Calculated properties

(010) orthorhombic tin ditelluride surface (space group Pbca), Te termination above Sn by r2SCAN+rVV10 → half the trace of the surface stress tensor (tensile positive) 0.6 N/m
Cu2MgSiSe4 (space group Pmn21), (120) surface, ending in CuSe over MgSe and Se by r²SCAN → half the trace of the surface stress tensor (tensile positive) 0.1 N/m
(101) tetragonal strontium iron arsenide surface (space group I4/mmm), As termination above Fe by r²SCAN → half the trace of the surface stress tensor (tensile positive) 0.1 N/m
(001) monoclinic Al2Sr3Ge4 surface (space group C2/m), Ge termination above Al by r²SCAN → half the trace of the surface stress tensor (tensile positive) 0.8 N/m
Na2AuBi (space group Cmcm), (110) surface, ending in half a plane of Na over Bi by r2SCAN+rVV10 → half the trace of the surface stress tensor (tensile positive) 0.0 N/m
(131) monoclinic HfY5N6 surface (space group C2/m), N termination above Y5HfN4 by r²SCAN → half the trace of the surface stress tensor (tensile positive) 2.6 N/m
(11-2) monoclinic Ir2La5O12 surface (space group C2/m), O termination above IrO4 by r²SCAN → half the trace of the surface stress tensor (tensile positive) 1.0 N/m
(010) orthorhombic Ga2Ca5N4 surface (space group Cmce), a half layer of Ca termination above N and Ga by r²SCAN → half the trace of the surface stress tensor (tensile positive) 1.0 N/m